Crystal  Symmetry  Theory  Result
tricalcium diphosphide  C2/m  r²SCAN+rVV10  Ca RMS displacement per axis at 0 K 0.054 Å; P RMS displacement per axis at 0 K 0.055 Å
SnAg2BaSe4  I222  r²SCAN+rVV10  stiffness coefficient c44 13.4 GPa; stiffness coefficient c55 15.3 GPa; stiffness coefficient c66 19.4 GPa
Hg5Tl2Te8  I-4m2  r²SCAN+rVV10  E_form -0.2 eV per atom
Al2Mg4La3  C2/m  r2SCAN meta-GGA  density of electronic states at ε_F 0.71 per eV per atom